First-principles data

| formula | symmetry | method | average atomic basin volume of silver from Bader analysis [Å³] | average atomic basin volume of barium from Bader analysis [Å³] | average atomic basin volume of fluorine from Bader analysis [Å³] |
|---|---|---|---|---|---|
| BaAg3F6 | Cmmm | r²SCAN | 21.6 | 23.9 | 15.2 |